InGaSb2(100) [zincblende (110)]/Sb2Te3(0001) interface; r²SCAN+rVV10; work of separation 0.237 J/m²; shortest distance across 3.35 Å
Xe(100)/P(010) interface; r²SCAN+rVV10; work of separation 0.164 J/m²; shortest distance across 3.99 Å; interface dipole -0.0653 eV
tetragonal GeO2(110)/BP(110) interface; r²SCAN+rVV10; work of separation 0.947 J/m²; shortest distance across 1.42 Å; interface dipole 0.936 eV
AgGaS2(101)/ZnSiAs2(101) interface; r²SCAN+rVV10; work of separation 0.82 J/m²; shortest distance across 2.38 Å; interface dipole -0.06 eV
NiAl(110) on Ga2O3(010) (β-gallia structure); r²SCAN+rVV10 (remark: this method failed its lab check); work of separation 2.86 J/m²; work of adhesion (at most twice the metal's surface energy) 2.86 J/m²; contact angle 64 degrees
Ni2Si(100)/BAs(110) interface; r²SCAN+rVV10 (remark: this method failed a lab check: work of separation); work of separation 2.24 J/m²
Al(100)/ThP(100) interface; r²SCAN+rVV10; work of separation 1.44 J/m²; shortest distance across 2.44 Å; contact potential 1.47 eV
Cu(001) on Hf-ended SrHfO3(101) (orthorhombic perovskite structure); r²SCAN+rVV10 (remark: this method failed a lab check: a work of adhesion's change between two substrates); work of separation 1.37 J/m²; work of adhesion (at most twice the metal's surface energy) 1.37 J/m²; contact angle 109 degrees
I4/mcm SrS2(001) on Pm-3m BaSnO3(110), fit 4; r²SCAN+rVV10; work of separation 1.19 J/m²; shortest distance across 2.44 Å; interface dipole 1.34 eV
c-BN(100)/ZnP2(001) interface; r²SCAN+rVV10; work of separation 1.41 J/m²; shortest distance across 1.66 Å; interface dipole 2.71 eV
ZrSi2(001)/Bi4Se3(0001) interface; r²SCAN+rVV10; work of separation 0.69 J/m²; shortest distance across 2.82 Å; contact potential 0.01 eV
hexagonal ZnS(10-10) [4H polytype]/Y3TaO7(110) interface; r²SCAN+rVV10; work of separation 0.99 J/m²; shortest distance across 1.94 Å; interface dipole 1.15 eV